DFT results

Task: estimate the HSE06+BSE result for RbAlS2 (C2/c).
Answer: 589 nm reflectivity 11.78 % and real refractive index (589 nm) 2.045

Task: estimate the HSE06 hybrid DFT result for potassium hexachlororhenate (P4/mnc).
Answer: computed lowest direct bandgap 2.99 eV

Q: What does DD-RSH-CAM give for N on O's site in CaHfTi2O7 (P-1) (site 2i at 0.07 0.22 0.79) (remark: further charges may be stable)?
A: The (+3/+1) defect level above the top of the valence band is 2.62 eV, the (+3/+1) defect level below the bottom of the conduction band is 3.24 eV, the (+1/-1) defect level above the top of the valence band is 2.75 eV and the (+1/-1) defect level below the bottom of the conduction band is 3.11 eV.

Q: What does r²SCAN+rVV10 give for CsPuGeTe3 (P21/m)?
A: The V/N is 39 A^3/atom.